crystal	space group	case	functional	remark	E_f(q = +1, EF = E_VBM) [eV]	E_f(q = 0, EF = E_VBM) [eV]
ordered Ga₀.₇₅Al₀.₂₅Sb	#215	Si at the Al position, defect formation energy minimized over growth conditions	r2SCAN+rVV10 with HSE06 band edges	further charges may be stable	0.18	1.23